{"compound": "rubidium lithium titanium fluoride (RbLiTiF6)", "space_group": "P312", "method": "DFT (r2SCAN)", "unit-cell volume (9 atoms) [Å³]": 142.9}
{"compound": "Bi3OTe2", "space_group": "P-3m1", "method": "r2SCAN+rVV10", "volume of the unit cell [Å³]": 350.5, "number of formula units Z": 2, "volume per atom [Å³]": 29.21}